{"formula": "intermetallic WRu2", "sg": "P-1", "xc": "hybrid DFT (HSE06)", "formation enthalpy [eV per atom]": 0.1}
{"formula": "AmTiSi3O9", "sg": "P-6c2", "xc": "r2SCAN+U", "formation enthalpy [eV per atom]": -3.2}
{"formula": "HfTeH2", "sg": "R3m", "xc": "DFT (r2SCAN)", "formation enthalpy [eV per atom]": -0.6}
{"formula": "Mn3Fe2NiAl6", "sg": "Cmmm", "xc": "hybrid DFT (HSE06)", "remark": "doubtful: it relaxed to a cell whose proportions differ from the given one's by over 8%", "formation enthalpy [eV per atom]": -0.2}
{"formula": "Cs4Co2SeS3F2", "sg": "Cm", "xc": "DFT (r2SCAN)", "formation enthalpy [eV per atom]": -1.4}
{"formula": "ordered Ba0.5Sr0.5Ge2P2", "sg": "P2/m", "xc": "rVV10", "formation enthalpy [eV per atom]": -0.5}
{"formula": "sodium copper fluoride (NaCu3F6)", "sg": "Cmmm", "xc": "r2SCAN+U", "formation enthalpy [eV per atom]": -1.9}
{"formula": "La4Pt2Si5Ge", "sg": "Fmm2", "xc": "DFT (r2SCAN)", "formation enthalpy [eV per atom]": -1.1}
{"formula": "Al5Ge", "sg": "Cmmm", "xc": "DFT (r2SCAN)", "formation enthalpy [eV per atom]": 0.1}
{"formula": "Al3GaGeAs2Se", "sg": "Cm", "xc": "DFT-LDA", "remark": "doubtful: it includes the strain energy of another functional's geometry", "formation enthalpy [eV per atom]": -0.4}
{"formula": "platinum zirconium chloride (PtZr6Cl15)", "sg": "Im-3m", "xc": "r2SCAN+rVV10", "formation enthalpy [eV per atom]": -2.0}
{"formula": "Fr2(NH3)H2", "sg": "Cm", "xc": "DFT (r2SCAN)", "formation enthalpy [eV per atom]": -0.2}
{"formula": "barium mercury nickel fluoride (Ba8HgNi7F32)", "sg": "P1", "xc": "r2SCAN+U", "formation enthalpy [eV per atom]": -3.2}
{"formula": "FeNbO2F4", "sg": "P-3", "xc": "r2SCAN+U+rVV10", "formation enthalpy [eV per atom]": -2.9}
{"formula": "intermetallic La2CuSn2", "sg": "C2/m", "xc": "DFT (r2SCAN)", "formation enthalpy [eV per atom]": -0.7}
{"formula": "intermetallic Fe3Pt4Cu", "sg": "P4/mmm", "xc": "DFT (r2SCAN)", "formation enthalpy [eV per atom]": -0.3}
{"formula": "AlGeTaO6", "sg": "P2/c", "xc": "r2SCAN+U", "formation enthalpy [eV per atom]": -2.8}
{"formula": "Zn2OSe", "sg": "P4/nmm", "xc": "MS1", "formation enthalpy [eV per atom]": -0.8}
{"formula": "BaCu3Rh4O12", "sg": "Im-3", "xc": "DFT (r2SCAN)", "formation enthalpy [eV per atom]": -1.1}
{"formula": "TiN2O6", "sg": "P1", "xc": "r2SCAN+U+rVV10", "formation enthalpy [eV per atom]": -1.3}
{"formula": "Sr3Ta6Si4O26", "sg": "P-62m", "xc": "DFT (r2SCAN)", "formation enthalpy [eV per atom]": -3.2}
{"formula": "bixbyite In2O3", "sg": "Ia-3", "xc": "DFT-LDA", "remark": "doubtful: it includes the strain energy of another functional's geometry", "formation enthalpy [eV per atom]": -1.9, "expt.": "formation enthalpy -930.9 kJ/mol (298 K)"}
{"formula": "intermetallic NbPd2Al3", "sg": "P4/mmm", "xc": "DFT (r2SCAN)", "formation enthalpy [eV per atom]": -0.7}
{"formula": "CaRh2Sb2", "sg": "C2/m", "xc": "DFT (r2SCAN)", "formation enthalpy [eV per atom]": -0.7}
{"formula": "intermetallic TiPtRu2", "sg": "P21/m", "xc": "BEEF-vdW", "remark": "doubtful: it includes the strain energy of another functional's geometry", "formation enthalpy [eV per atom]": -0.4}
{"formula": "indium lead antimonide (InPbSb)", "sg": "P63mc", "xc": "MACE-MPA-0 (machine-learned potential)", "formation enthalpy [eV per atom]": 0.0}
{"formula": "CuNOF4", "sg": "P21/m", "xc": "r2SCAN+rVV10", "formation enthalpy [eV per atom]": -1.2}
{"formula": "intermetallic Sr2Ca", "sg": "R-3m", "xc": "AM05", "formation enthalpy [eV per atom]": 0.0}
{"formula": "titanium tungsten molybdenum boride (Ti3WMo2B4)", "sg": "Amm2", "xc": "DFT (r2SCAN)", "formation enthalpy [eV per atom]": -0.7}
{"formula": "ordered BaAu2Ge1.5Si0.5", "sg": "P-4m2", "xc": "DFT (r2SCAN)", "formation enthalpy [eV per atom]": -0.5}
{"formula": "gold tantalum niobium antimonide (AuTaNbSb3)", "sg": "I212121", "xc": "DFT (PBEsol)", "formation enthalpy [eV per atom]": -0.2}
{"formula": "lead zinc fluoride (PbZnF6)", "sg": "R-3", "xc": "DFT (r2SCAN)", "formation enthalpy [eV per atom]": -2.3}